Calculated properties

formula & symmetry & case & theory & remark & result \\
\hline
monoclinic Cd$_{5}$MnBr$_{12}$ & #12 & - & r2SCAN+U+rVV10 & - & calculated bandgap 3.2 eV \\
monoclinic Sr$_{2}$PaN$_{3}$ & #12 & neutral vacancy on the nitrogen sublattice, under nitrogen-rich conditions & r²SCAN & - & formation energy E$_{f}$ 3.6 eV \\
tetragonal Ba(OH)Br·2H$_{2}$O & #129 & - & r2SCAN+rVV10 & - & square root of the c-axis mean-square displacement (MSD) of Br at 298 K 0.134 Å; u$_{rms}$,⊥c(Br, 298 K) 0.124 Å \\
monoclinic C$_{3}$H$_{3}$O$_{3}$N$_{2}$Br & #11 & - & r2SCAN+rVV10 & - & principal component of the electric field gradient at the bromine site 90.5 ×10²¹ V/m²; (V$_{xx}$ − V$_{yy}$)/V$_{zz}$ at the Br site 0.05; Br quadrupolar coupling constant C$_{Q}$ (absolute value) 675 MHz; highest zero-field quadrupole resonance frequency of the Br nuclei 338 MHz \\
orthorhombic Ba$_{2}$GeSbSe$_{5}$ & #36 & - & r2SCAN+rVV10 & - & average volume of barium atoms by Bader partitioning 27.0 Å3; average volume of germanium atoms by Bader partitioning 17.9 Å3; average volume of antimony atoms by Bader partitioning 24.0 Å3; average volume of selenium atoms by Bader partitioning 33.9 Å3 \\
orthorhombic Mn$_{2}$InC$_{2}$ & #65 & - & GGA-PBEsol & not the ground state & softest optical mode frequency at q = 0 (negative if unstable) -28.25 cm-1 \\
orthorhombic Ti$_{2}$Au$_{3}$ & #63 & - & r²SCAN & - & density of states within about 0.2 eV of the Fermi energy 0.495 states/eV per atom; electron spin polarization in an energy window around E$_{F}$ 21.82 %; largest atomic spin magnetic moment 0.833 Bohr magnetons \\
Rb2RhCo2S4 & Fmmm & Fe substituting for Co, 1 in 8 & GW (G₀W₀@r2SCAN) & - & calculated largest eigenvalue gap in the neighborhood of the Fermi level 0.627 eV; calculated energy gap between occupied and unoccupied states 0.627 eV \\
I4/mcm Ir3Si(001) on R-3m Bi2Te3(0001) & - & - & r2SCAN+rVV10 & this method failed a lab check: work of separation & work of separation 2.46 J/m^2 \\
orthorhombic Y$_{6}$NiRu & #26 & - & r²SCAN & - & resistivity × MFP, worst axis 37.8 ×10⁻¹⁶ Ω m²; transport spin polarization P$_{t}$ 2 % \\
trigonal LaFeN$_{2}$ & #152 & (10$\bar{1}$0)-oriented surface, outermost layer N, subsurface La, from the bulk band edges & r²SCAN & - & surface ionization potential (IP) 3.5 eV \\
amorphous tin zinc gallium oxide (Sn$_{0.38}$Zn$_{0.33}$Ga$_{0.29}$O$_{1.525}$) & - & - & r²SCAN & a learned potential made the glass & static relative permittivity 14.253 \\
triclinic C$_{14}$H$_{8}$N$_{2}$O$_{8}$ & #2 & - & r2SCAN+rVV10 & - & C 2p electron count per atom (filled states) 2.4; band center ε_2p − E$_{VBM}$ of occupied C states -5.12 eV; H 1s electron count per atom (filled states) 0.6; band center ε_1s − E$_{VBM}$ of occupied H states -5.50 eV; O 2p electron count per atom (filled states) 4.6; band center ε_2p − E$_{VBM}$ of occupied O states -3.12 eV \\
Pb4TiO6 & Cc & electrons & r2SCAN with spin–orbit coupling & - & S at carrier concentration 1e+18 cm⁻³ and T = 900 K -682 μV K⁻¹; S at carrier concentration 1e+19 cm⁻³ and T = 900 K -484 μV K⁻¹; S at carrier concentration 1e+20 cm⁻³ and T = 900 K -287 μV K⁻¹; S at carrier concentration 1e+21 cm⁻³ and T = 900 K -96 μV K⁻¹ \\
Hf$_{4}$S$_{7}$Se & - & neutral vacancy on the sulfur sublattice (site 4 of 7) in a sheet, 36-site supercell & GGA-PBEsol & doubtful & electron work function 5.0 eV \\
trigonal LaAl(PO$_{4}$)$_{2}$ & #147 & - & r²SCAN & - & Fröhlich coupling constant α for holes 7.23; mean longitudinal optical phonon energy 50 meV \\
rhombohedral Y$_{6}$MoO$_{12}$ & #148 & carbon on the oxygen site, crystallographic site 18f, atomic coordinates (0.03, 0.22, 0.4) & r2SCAN with HSE06 band edges & further charges may be stable & number of singly occupied orbitals in the +4 charge state 0.00; number of singly occupied orbitals in the +3 charge state 1 \\
hexagonal InS & #187 & - & r2SCAN and r2SCAN+rVV10 & - & refractive index n$_{⊥}$ for polarisation normal to c 2.541; index of refraction for c-polarized light 2.415 \\
triclinic KGdMo$_{2}$O$_{8}$ & - & - & r²SCAN & - & shortest Mo–O bond length 1.72 Å; shortest Gd–O bond length 2.31 Å; shortest K–O bond length 2.64 Å \\
cubic Kr & #225 & at 2 GPa & LDA & - & median photon energy hν for optical transitions 12.06 eV \\
trigonal SrAg$_{2}$S$_{2}$ & #164 & - & GGA-PBEsol & - & single-crystal elastic constant C13 44.80 GPa; single-crystal elastic constant C33 102.7 GPa; single-crystal elastic constant C44 22.46 GPa; isotropic Poisson ratio (VRH) 0.323; longitudinal wave speed c$_{L}$ in a polycrystal 4.205 km s⁻¹; polycrystalline transverse sound velocity 2.151 km s⁻¹ \\
I4/mcm CoSn2(101) on P-3m1 AgScSe2(10-10) & - & - & r2SCAN+rVV10 with HSE06 band edges & this method failed a lab check: a barrier's change between two metals on one substrate & n-type Schottky barrier height 0.42 eV; p-type Schottky barrier height 0.93 eV \\
skutterudite IrP$_{3}$ & - & (110)-oriented surface, outermost layer P, subsurface 2 P, from the bulk band edges & r²SCAN & - & surface ionization potential (IP) 4.4 eV \\
Ru$_{3}$Zr/a-ZrO$_{2}$ interface & - & - & r2SCAN with HSE06 band edges & a learned potential made the glass; doubtful & p-type Schottky barrier height 3.731 eV \\
D022 NbAl$_{3}$ & - & (100)-oriented surface, 9.6 Å thick layer & TM & - & electron work function 4.4 eV \\
monoclinic Ca$_{6}$Te$_{5}$Se & #12 & n-type carriers & r2SCAN with spin–orbit coupling & - & maximum S²σ/τ at 300 K 11 ×10¹⁰ W/(m K² s); maximum S²σ/τ at 600 K 28 ×10¹⁰ W/(m K² s); maximum S²σ/τ at 900 K 46 ×10¹⁰ W/(m K² s) \\
monoclinic ScAlO$_{3}$ & #11 & for T = 300 K & r²SCAN & - & wavenumber below which modes carry 50% of the heat in a polycrystal with 100 nm grains 151 cm-1; wavenumber below which modes carry 90% of the heat in a polycrystal with 100 nm grains 344 cm-1 \\
triclinic ScSe$_{2}$ & #2 & - & r2SCAN+rVV10 & - & exfoliation energy 22.4 meV Å⁻²; energy per atom required to isolate a layer from the bulk 102 meV atom⁻¹; depth of the monolayer valence band maximum below the vacuum level 6.37 eV; monolayer electron affinity 4.44 eV \\
cubic TiRuIrAl & #216 & for T = 600 K & r²SCAN & - & wavenumber below which modes carry 50% of the heat in a polycrystal with 100 nm grains 110 cm-1; wavenumber below which modes carry 90% of the heat in a polycrystal with 100 nm grains 290 cm-1 \\
cubic ZnRh$_{2}$Se$_{4}$ & #227 & vacancy on the rhodium sublattice, at the chemical potential limit most favorable to the defect & r2SCAN with HSE06 band edges & - & energy of defect formation with the Fermi level at the gap centre 2.04 eV \\
hexagonal MoCoP & #189 & - & GGA-PBEsol & - & bulk modulus B$_{0}$ 280 GPa \\
monoclinic Hf$_{4}$ZrMo & #12 & - & r²SCAN & - & L* (CIELAB colour) 75; color coordinate a* 1; CIELAB b* 1; colour coordinate C* (CIELAB) 1 \\